r²SCAN+U+rVV10 run on Rb2NaVI6 (C2/m) finished: energy above hull = 21 meV/atom, density = 4.23 g/cm³, formation energy with spin-orbit coupling = -1.185 eV/atom
r²SCAN+rVV10 run on orthorhombic Zn3Rb2Se4 (Ibam) finished: energy above hull = 0.0 meV/atom, cohesive energy = 3.02 eV/atom, density = 4.79 g/cm³
r²SCAN+U run on CuSe2O5 (Pbcn) finished: energy above hull = 21 meV/atom, density = 4.75 g/cm³
r²SCAN run on Zn3CrN4 (Pmn21) finished: energy above hull = 0.0 meV/atom, cohesive energy = 3.65 eV/atom, density = 5.60 g/cm³